trigonal RbInSnF6 (P312, no. 149) was studied in r²SCAN shifted to the HSE06 gap, where its n(E ⊥ c) at 589 nm equals 1.59 and its n (E ∥ c, λ = 589 nm) equals 1.54.
cubic SrCu3Hf4O12 (Im-3, no. 204) was studied in r²SCAN+U, where its largest spin magnetic moment in an atom-centered sphere equals 0.70 Bohr magnetons.
Be vacancy in Cd3BeS4 (I-42m) was studied in r²SCAN with HSE06 band edges (remark: further charges may be stable), where its 0–0 transition energy for electron capture starting from charge state -1 equals 1.37 eV, its relaxation energy for electron capture in charge state -1 equals 0.40 eV, its mean energy of the phonons coupled to electron capture by a center of charge -1 equals 20 meV, its lower bound on the Huang–Rhys factor S for electron capture in charge state -1 equals 19.8, its classical electron capture barrier ΔEb (initial charge -1) equals 0.59 eV and its photoluminescence peak energy for radiative recombination of a conduction-band electron with the defect in charge state -1 equals 0.97 eV.
tetragonal Hf3Mo2C3N2 (I4/mmm, no. 139) was studied in PBEsol, where its ΔHf equals -0.92 eV/atom.
The neutral Al vacancy (site 4 of 4) in tetragonal Al3P2As (P-4m2, no. 115) (48-atom cell) was studied in PBEsol (remark: doubtful), where its cell spin magnetic moment equals 0.166 Bohr magnetons and its largest local magnetic moment (spin contribution) equals 0.017 Bohr magnetons.
amorphous Ta51Ba25Si17Zr7 oxide was studied in r²SCAN+rVV10 (remark: a learned potential made the glass), where its specific heat capacity in the harmonic approximation at 500 K equals 0.387 J/g·K and its specific heat capacity in the harmonic approximation at 600 K equals 0.401 J/g·K.
Bi2Nb3Te5 (I-43m) (temperature: 300) was studied in Boltzmann equation in PET-MAD, on a structure that the potential relaxed and DFT didn't, where its relative weight of the Wigner coherence term in κ_lat at 300 K (BTE with an ML interatomic potential) equals 2.65 %, its fractional four-phonon scattering rate Γ4/Γ_tot of heat-carrying phonons at 300 K from the Boltzmann transport equation (BTE) using an ML interatomic potential equals 1.7 %, its phonon mean free path at 50% cumulative lattice thermal conductivity at 300 K (BTE, machine-learning potential) equals 83.5 nm, its κ_lat (a axis, 300 K, MLIP-BTE) equals 5.76 W/(m K), its BTE-calculated LTC along the b axis at 300 K using a machine-learning force field (MLFF) equals 5.76 W/(m K) and its c-axis lattice thermal conductivity at 300 K from the Boltzmann transport equation with a machine-learned potential equals 5.76 W/(m K).
Within r²SCAN+rVV10, Cd substituting for Li (3-fold site) in anticotunnite lithium oxide (1 in 32) is found to have a cell spin magnetic moment of 1 Bohr magnetons and a largest local magnetic moment (spin contribution) of 0.164 Bohr magnetons.
Within WC, orthorhombic ordered K0.25Rb0.75BrF (Amm2, no. 38) (remark: doubtful: it includes the strain energy of another functional's geometry) is found to have a ΔHf of -1.87 eV/atom.
Conduction electrons in orthorhombic antimony sulfobromide (Pnma, no. 62) was studied in r²SCAN+SOC, where its 900 K Seebeck coefficient when doped to 1e+18 carriers per cubic centimeter equals -667 uV/K, its 900 K Seebeck coefficient when doped to 1e+19 carriers per cubic centimeter equals -469 uV/K, its 900 K Seebeck coefficient when doped to 1e+20 carriers per cubic centimeter equals -271 uV/K and its 900 K Seebeck coefficient when doped to 1e+21 carriers per cubic centimeter equals -85 uV/K.
Within PET-OMAD-S (machine-learned potential), galena (PbS) (Fm-3m) (+1% biaxial strain in the (111) plane) is found to have a wavenumber of the lowest-lying optical phonon at the Brillouin zone centre (negative if imaginary) of 60.52 cm-1.
monoclinic Ca2Ga2GeO7 (P21, no. 4) was studied in HSE06, where its computed VBM–CBM gap equals 4.99 eV.
Within r²SCAN+rVV10, tetragonal Sc5Bi4Te (I4/m, no. 87) is found to have a bandgap calculated with spin–orbit coupling (SOC) of 0.00 eV.
monoclinic Cs2MnNp2S6 (C2/m, no. 12) was studied in HSE06, where its computed VBM–CBM gap equals 2.19 eV.
TiAl(101) on top of NbB(111) was studied in r²SCAN+rVV10, where its work of separation equals 3.93 J/m^2, its work of adhesion Wad (at most 2γ_metal) equals 3.93 J/m^2, its wetting angle equals 23 ° and its interface distance d_int equals 1.86 Å.
monoclinic FeAsO2Cl (P21/m, no. 11) was studied in r²SCAN+U shifted to the HSE06 gap, where its long-wavelength refractive index equals 2.04, its electronic part of the relative permittivity (εel) equals 4.18, its refractive index at 589 nm equals 2.10, its optical anisotropy Δn in the long-wavelength limit equals 0.122, its 589 nm birefringence equals 0.133 and its Abbe's number equals 28.
Within r²SCAN+U, monoclinic Rb3FeO3 (C2/m, no. 12) is found to have a zz component of the Fe electric-field-gradient tensor in its principal axis system of 8.32 ×10²¹ V/m² and an EFG asymmetry parameter η at the Fe site of 0.22.
tetragonal La2RhPd3Ge4 (P-4m2, no. 115) was studied in r2SCAN, where its bulk modulus B equals 121 GPa.
tetragonal Sc2S(100) surface (P4/nmm, no. 129) (outermost layer Sc2S, subsurface Sc2S) was studied in r2SCAN, where its vacuum work function equals 3.13 eV.
monoclinic YIn2GaN4 (Pm, no. 6) was studied in r²SCAN0, where its computed VBM–CBM gap equals 2.68 eV.
Within r2SCAN, cubic Ta2Ru6B (Fm-3m, no. 225) is found to have a spectral reflectance R(λ) at 450 nm of 64 %, a spectral reflectance R(λ) at 550 nm of 58 %, a spectral reflectance R(λ) at 633 nm of 52 % and a spectral reflectance R(λ) at 650 nm of 51 %.
Ag3VSe2S2 (Cmm2) was studied in r²SCAN+rVV10, where its zz component of the V electric-field-gradient tensor in its principal axis system equals 0.87 ×10²¹ V/m², its EFG asymmetry parameter η at the V site equals 0.84, its absolute value of the nuclear quadrupole coupling constant of vanadium equals 1.09 MHz, its highest V NQR frequency equals 0.216 MHz, its zz component of the Se electric-field-gradient tensor in its principal axis system equals 2.59 ×10²¹ V/m² and its EFG asymmetry parameter η at the Se site equals 0.13.
Within r2SCAN, LaAg3Si2 (C2/m) is found to have a volume per atom of 19.7 Å³ per atom.
Within r2SCAN, the neutral Si vacancy in tetragonal magnesium silicide (P4/nmm, no. 129) (24-atom cell, Mg-rich) is found to have an energy of formation of 0.90 eV.
Within r2SCAN, a neutral Ba-on-Ca antisite in Ba2SrCa (F-43m) (32-atom cell) is found to have a mean radial displacement of the defect's first coordination shell (positive outward) of 0.069 Å and a maximum host-atom displacement of 0.074 Å.
Within r²SCAN+rVV10, amorphous La–Zr–O (26 at.% La, 11.7 at.% Zr and 62.3 at.% O) (remark: a learned potential made the glass; this method failed its lab check; its conductivities tend to be low) is found to have a harmonic (Allen-Feldman) thermal conductivity at 100 K of 0.421 W/(m K), a harmonic (Allen-Feldman) thermal conductivity at 150 K of 0.558 W/(m K), a harmonic (Allen-Feldman) thermal conductivity at 200 K of 0.650 W/(m K), a harmonic (Allen-Feldman) thermal conductivity at 250 K of 0.710 W/(m K), a harmonic (Allen-Feldman) thermal conductivity at 400 K of 0.798 W/(m K) and a harmonic (Allen-Feldman) thermal conductivity at 500 K of 0.822 W/(m K).
Within r2SCAN, monoclinic KAl9O14 (P21/c, no. 14) is found to have a ΔHf of -3.22 eV/atom.
monoclinic YScAg4 (C2/m, no. 12) was studied in PBEsol, where its wavenumber of the lowest-lying optical phonon at the Brillouin zone centre (negative if imaginary) equals 78.85 cm-1.
orthorhombic RaRu2Xe5F22 (Fmmm, no. 69) was studied in r2SCAN, where its zz component of the Ra electric-field-gradient tensor in its principal axis system equals 10.1 ×10²¹ V/m², its EFG asymmetry parameter η at the Ra site equals 0.71, its zz component of the Ru electric-field-gradient tensor in its principal axis system equals 2.77 ×10²¹ V/m², its EFG asymmetry parameter η at the Ru site equals 0.03, its absolute value of the nuclear quadrupole coupling constant of ruthenium equals 30.9 MHz and its highest Ru NQR frequency equals 9.25 MHz.
Within r2SCAN, tetragonal ZrV2Al5 (I4/mmm, no. 139) is found to have a density of states at the Fermi level of 0.57 per eV per atom.
scheelite-type potassium pertechnetate (I41/a, no. 88) was studied in r2SCAN, where its net spin moment equals 0.00 μ_B/atom.
A random mixed crystal of Ag0.633Cu0.367GaO2 (R-3m, no. 166) was studied in HSE06, where its bandgap calculated with spin–orbit coupling (SOC) equals 2.07 eV, its smallest vertical energy gap at the Brillouin-zone points calculated equals 4.30 eV and its computed band gap bowing parameter equals 0.51 eV.